Simulation summary

When n-type carriers in CsNa<sub>3</sub>P<sub>4</sub>O<sub>12</sub>·4H<sub>2</sub>O (No. 44) is calculated with r²SCAN with spin–orbit coupling, the 600 K Seebeck coefficient when doped to 1e+18 carriers per cubic centimeter is -504 μV/K, the 600 K Seebeck coefficient when doped to 1e+19 carriers per cubic centimeter is -308 μV/K and the 600 K Seebeck coefficient when doped to 1e+20 carriers per cubic centimeter is -131 μV/K. When n-type carriers in cubic caesium tin chloride is calculated with HSE06 with spin–orbit coupling, the 600 K Seebeck coefficient when doped to 1e+18 carriers per cubic centimeter is -391 μV/K, the 600 K Seebeck coefficient when doped to 1e+19 carriers per cubic centimeter is -213 μV/K and the 600 K Seebeck coefficient when doped to 1e+20 carriers per cubic centimeter is -101 μV/K. When p-type transport in Cd(C<sub>4</sub>H<sub>3</sub>N<sub>2</sub>Cl)<sub>2</sub>(SCN)<sub>2</sub> (No. 2) is calculated with r²SCAN with spin–orbit coupling (remark: The holes are so heavy that they may hop rather than move in bands, which the calculation assumes), the 600 K Seebeck coefficient when doped to 1e+18 carriers per cubic centimeter is 759 μV/K, the 600 K Seebeck coefficient when doped to 1e+19 carriers per cubic centimeter is 561 μV/K, the 600 K Seebeck coefficient when doped to 1e+20 carriers per cubic centimeter is 362 μV/K and the 600 K Seebeck coefficient when doped to 1e+21 carriers per cubic centimeter is 156 μV/K. We ran r²SCAN with spin–orbit coupling on holes in K4PdP2S8 (P-1) and found that its 600 K Seebeck coefficient when doped to 1e+18 carriers per cubic centimeter is 757 μV/K, its 600 K Seebeck coefficient when doped to 1e+19 carriers per cubic centimeter is 559 μV/K, its 600 K Seebeck coefficient when doped to 1e+20 carriers per cubic centimeter is 361 μV/K and its 600 K Seebeck coefficient when doped to 1e+21 carriers per cubic centimeter is 166 μV/K. We ran HSE06 with spin–orbit coupling on p-type transport in AlGa<sub>2</sub>La<sub>3</sub>O<sub>9</sub> (No. 164) and found that its 600 K Seebeck coefficient when doped to 1e+18 carriers per cubic centimeter is 831 μV/K, its 600 K Seebeck coefficient when doped to 1e+19 carriers per cubic centimeter is 633 μV/K, its 600 K Seebeck coefficient when doped to 1e+20 carriers per cubic centimeter is 435 μV/K and its 600 K Seebeck coefficient when doped to 1e+21 carriers per cubic centimeter is 244 μV/K. We ran HSE06 with spin–orbit coupling on p-type transport in NbLi<sub>2</sub>O<sub>3</sub> (No. 12) and found that its 600 K Seebeck coefficient when doped to 1e+18 carriers per cubic centimeter is 722 μV/K, its 600 K Seebeck coefficient when doped to 1e+19 carriers per cubic centimeter is 524 μV/K, its 600 K Seebeck coefficient when doped to 1e+20 carriers per cubic centimeter is 328 μV/K and its 600 K Seebeck coefficient when doped to 1e+21 carriers per cubic centimeter is 151 μV/K. When p-type transport in WMg<sub>2</sub>O<sub>5</sub> (No. 63) is calculated with r²SCAN with spin–orbit coupling, the 600 K Seebeck coefficient when doped to 1e+18 carriers per cubic centimeter is 701 μV/K, the 600 K Seebeck coefficient when doped to 1e+19 carriers per cubic centimeter is 503 μV/K, the 600 K Seebeck coefficient when doped to 1e+20 carriers per cubic centimeter is 309 μV/K and the 600 K Seebeck coefficient when doped to 1e+21 carriers per cubic centimeter is 139 μV/K. When n-type carriers in Th<sub>2</sub>N<sub>2</sub>S (No. 164) is calculated with HSE06 with spin–orbit coupling, the 600 K Seebeck coefficient when doped to 1e+18 carriers per cubic centimeter is -540 μV/K, the 600 K Seebeck coefficient when doped to 1e+19 carriers per cubic centimeter is -345 μV/K, the 600 K Seebeck coefficient when doped to 1e+20 carriers per cubic centimeter is -175 μV/K and the 600 K Seebeck coefficient when doped to 1e+21 carriers per cubic centimeter is -76 μV/K. When p-type transport in diantimony triselenide (Sb<sub>2</sub>Se<sub>3</sub>) (No. 43) is calculated with r²SCAN with spin–orbit coupling (remark: The undoped crystal's own electrons and holes change the coefficient by 10 μV/K or more up to 10¹⁸ per cm³ at 300 K, up to 10¹⁹ at 600 K and up to 10²⁰ at 900 K, and the second set's often at heavier doping and lower temperature too. Those values, of which some even have their sign reversed, hang on the gap, and on giving electrons and holes the same relaxation time. r2SCAN usually makes a gap too narrow. HSE06 gives these bands a gap of 0.39 eV), the 600 K Seebeck coefficient when doped to 1e+18 carriers per cubic centimeter is 41 μV/K, the 600 K Seebeck coefficient when doped to 1e+19 carriers per cubic centimeter is 271 μV/K, the 600 K Seebeck coefficient when doped to 1e+20 carriers per cubic centimeter is 194 μV/K and the 600 K Seebeck coefficient when doped to 1e+21 carriers per cubic centimeter is 88 μV/K. When n-type carriers in C<sub>12</sub>H<sub>18</sub>BaN<sub>8</sub>O<sub>10</sub> (No. 5) is calculated with HSE06 with spin–orbit coupling (remark: The electrons are so heavy that they may hop rather than move in bands, which the calculation assumes), the 600 K Seebeck coefficient when doped to 1e+18 carriers per cubic centimeter is -760 μV/K, the 600 K Seebeck coefficient when doped to 1e+19 carriers per cubic centimeter is -561 μV/K, the 600 K Seebeck coefficient when doped to 1e+20 carriers per cubic centimeter is -362 μV/K and the 600 K Seebeck coefficient when doped to 1e+21 carriers per cubic centimeter is -161 μV/K. We ran r²SCAN with spin–orbit coupling on p-type transport in SrTeSe<sub>2</sub> (No. 6) (remark: The undoped crystal's own electrons and holes change the coefficient by 10 μV/K or more up to 10¹⁸ per cm³ at 600 K and up to 10¹⁹ at 900 K, and the second set's often at heavier doping and lower temperature too. Those values, of which some even have their sign reversed, hang on the gap, and on giving electrons and holes the same relaxation time. r2SCAN usually makes a gap too narrow. HSE06 gives these bands a gap of 0.78 eV) and found that its 600 K Seebeck coefficient when doped to 1e+18 carriers per cubic centimeter is 415 μV/K, its 600 K Seebeck coefficient when doped to 1e+19 carriers per cubic centimeter is 361 μV/K, its 600 K Seebeck coefficient when doped to 1e+20 carriers per cubic centimeter is 190 μV/K and its 600 K Seebeck coefficient when doped to 1e+21 carriers per cubic centimeter is 78 μV/K. When p-type transport in perovskite caesium cadmium fluoride is calculated with HSE06 with spin–orbit coupling, the 600 K Seebeck coefficient when doped to 1e+18 carriers per cubic centimeter is 752 μV/K, the 600 K Seebeck coefficient when doped to 1e+19 carriers per cubic centimeter is 554 μV/K, the 600 K Seebeck coefficient when doped to 1e+20 carriers per cubic centimeter is 356 μV/K and the 600 K Seebeck coefficient when doped to 1e+21 carriers per cubic centimeter is 158 μV/K.